According to an optimally tuned hybrid (PBE-based), LuCuZn2Te4 [R3m] has a tuned share of exact exchange at short range of 37.3 % and a spread of the Wannier function that it's tuned on of 3.25 Å².